| Formula | Space group | Theory | Result |
|---|---|---|---|
| InGaSb2 | P3m1 | DFT-PBE | unit cell volume 404.8 Å³; number of atoms in the cell 12; volume per atom 33.73 Å³ |
| TmPt3B | I4mm | DFT-PBE | unit cell volume (Z = 2) 158.7 Å³ |
| Nb5W4Al | P4/mmm | DFT-PBEsol | conventional cell volume 164.9 Å³; number of formula units Z 1; volume per atom 16.49 Å³ |
| tungsten mononitride (WN) | P63/mmc | AM05 | cell volume V (Z = 4) 79.78 Å³ |
| molybdenum trioxide (MoO3) | R3c | r2SCAN+U | conventional cell volume (hexagonal axes) 322.6 Å³; number of formula units Z 6 |
| SnReTe4 | P2/m | r2SCAN+rVV10 | unit cell volume 169.2 Å³; number of formula units Z 1; volume per atom 28.20 Å³ |
| Gd3CrO5Te | P4mm | r2SCAN+U | unit cell volume (Z = 1) 161.6 Å³ |
| Rb2Ba2Mn3TeO12 | P-3m1 | r2SCAN+U | cell volume V (20 atoms) 296.6 Å³; volume per atom 14.83 Å³ |
| CsKF2 | P4/mmm | PET-OMAD-S (machine-learned potential) | conventional cell volume 92.70 Å³; number of formula units Z 1 |
| Ru2RhCo | P2/m | rVV10 | conventional cell volume (Z = 1) 53.85 Å³ |
| Ca12PbO13 | I4/m | DFT-HSE06 | cell volume V (52 atoms) 735.3 Å³; volume per atom 14.14 Å³ |
| LuSbTe3 | R-3m | r2SCAN+rVV10 | conventional cell volume (hexagonal axes) 990.6 Å³; number of atoms in the cell 30 |
| Mg2C2O3S3 | C2 | DFT-PBE | volume of the conventional unit cell (Z = 2) 371.0 Å³; volume per atom 18.55 Å³ |
| Cs2CaPbBr6 | Fm-3m | DFT-PBEsol | cell volume V 1535 Å³; number of formula units Z 4 |
| Cd2Hg4Se3S3 | P1 | DFT-PBEsol | unit cell volume 321.8 Å³; number of formula units Z 1 |
| hexagonal InGaO3 | P63/mmc | DFT-r2SCAN | cell volume V 115.0 Å³; number of atoms in the cell 10 |
| K6FeCrS6 | Cm | DFT-r2SCAN | cell volume V (Z = 2) 793.0 Å³; volume per atom 28.32 Å³ |
| GaAlN2 | P3m1 | DFT-PBE | volume of the unit cell (4 atoms) 44.80 Å³; volume per atom 11.20 Å³ |
| PF5 | P63/mmc | vdW-DF2 | unit cell volume 148.2 Å³; number of formula units Z 2; volume per atom 12.35 Å³ |
| AuGaTe2 | I-42d | DFT (LDA) | cell volume V 457.7 Å³; number of atoms in the cell 16 |
| Zr6C3N | C2 | PET-OMAD-S (machine-learned potential) | conventional cell volume 301.5 Å³; number of formula units Z 2; volume per atom 15.07 Å³ |
| SrTiV2O8 | P-3m1 | DFT-PBEsol | cell volume V 173.7 Å³; number of formula units Z 1 |
| GaGe2Te | P-3m1 | r2SCAN+rVV10 | volume of the conventional unit cell 211.0 Å³; number of atoms in the cell 8; volume per atom 26.37 Å³ |
| USbTe | P4/nmm | r2SCAN+rVV10 | unit cell volume 173.2 Å³; number of formula units Z 2 |